Computed values

When ZrNbN2 (P-6m2) is calculated with DFT-PBE, the unit-cell volume is 45.46 Å³ and the number of atoms in the cell is 4.
We ran DFT (LDA) on the Hf-Ru-Ir-In compound HfRuIrIn (F-43m) and found that its unit-cell volume (16 atoms) is 257.0 Å³.
When the mercury lithium strontium phosphide Hg2Li2SrP2 (R-3m) is calculated with DFT (r2SCAN), the unit cell volume (hexagonal axes) is 440.5 Å³ and the number of formula units Z is 3.
When Cr (Pm-3n) is calculated with ADP (force field), the unit-cell volume (8 atoms) is 106.1 Å³.
When Mg2HfTiP2N2 (P-1) is calculated with DFT-PBEsol, the volume of the unit cell is 116.9 Å³ and the number of atoms in the cell is 8.
We ran HISS on YScTi2V2Ir4 (C222) and found that its volume of the unit cell is 356.9 Å³ and its number of atoms in the cell is 20.
When the Au-Ag-Sn compound AuAg2Sn (P-6m2) is calculated with DFT-PBE, the unit cell volume is 80.74 Å³, the number of formula units Z is 1 and the volume per atom is 20.18 Å³.
We ran r²SCAN+U on FeOBr (Pca21) and found that its volume of the unit cell is 275.4 Å³, its number of atoms in the cell is 12 and its volume per atom is 22.95 Å³.
We ran r²SCAN+rVV10 on RbSm2CuSe4 (Cmcm) and found that its unit cell volume is 861.4 Å³ and its number of atoms in the cell is 32.
When the titanium niobium carbide TiNbC (I41md) is calculated with SevenNet-l3i5 (machine-learned potential), the cell volume V is 331.9 Å³ and the number of formula units Z is 8.
When the Hf-Au-Al-Ga compound Hf2Au2Al3Ga (Fmmm) is calculated with DFT-PBEsol, the volume of the conventional unit cell is 537.8 Å³ and the number of formula units Z is 4.
We ran DFT (r2SCAN) on ZrTiFe2Ir2Si2 (P-4m2) and found that its conventional cell volume is 108.4 Å³, its number of atoms in the cell is 8 and its volume per atom is 13.55 Å³.
We ran r²SCAN+rVV10 on LiGaP4O12 (Pbcn) and found that its unit-cell volume (Z = 4) is 917.3 Å³.
When the actinium nitride AcN (Fm-3m) is calculated with DFT (r2SCAN), the cell volume V is 169.6 Å³, the number of atoms in the cell is 8 and the volume per atom is 21.20 Å³.
We ran DFT (r2SCAN) on the calcium carbide Ca2C3 (C2/m) and found that its cell volume is 145.7 Å³, its number of atoms in the cell is 10 and its volume per atom is 14.57 Å³.
We ran r²SCAN+rVV10 on the titanium ruthenium osmium phosphide Ti3Ru2OsP3 (Pnma) and found that its cell volume is 491.8 Å³ and its number of atoms in the cell is 36.
When rock-salt InSe (Fm-3m) is calculated with PBEsol+SOC, the cell volume V (8 atoms) is 196.0 Å³.
We ran PET-OMAD-S (machine-learned potential) on the Ta-Nb-Cu-Al compound TaNbCu3Al3 (P4mm) and found that its unit-cell volume (8 atoms) is 115.8 Å³ and its volume per atom is 14.47 Å³.
When the calcium zinc selenide Ca4ZnSe5 (R-3m) is calculated with DFT (r2SCAN), the unit-cell volume (hexagonal axes, 30 atoms) is 739.2 Å³ and the volume per atom is 24.64 Å³.
When SnSi3Ge4 (Fmm2) is calculated with SevenNet-l3i5 (machine-learned potential), the volume of the conventional unit cell is 755.5 Å³ and the number of formula units Z is 4.
We ran DFT (r2SCAN) on the W-Ni-Ga compound WNi3Ga2 (P4/mmm) and found that its unit cell volume is 73.64 Å³ and its number of formula units Z is 1.
When the vanadium rhenium chloride VReCl6 (R3) is calculated with r²SCAN+rVV10, the unit cell volume (hexagonal axes) is 534.5 Å³, the number of formula units Z is 3 and the volume per atom is 22.27 Å³.
We ran r²SCAN+U on the bismuth iron oxide Bi2FeO6 (P321) and found that its unit-cell volume (54 atoms) is 698.8 Å³.
We ran PET-MAD-S 1.6 (machine-learned potential) on the gallium telluride Ga2Te5 (I4/m) and found that its volume of the conventional unit cell is 453.9 Å³, its number of formula units Z is 2 and its volume per atom is 32.42 Å³.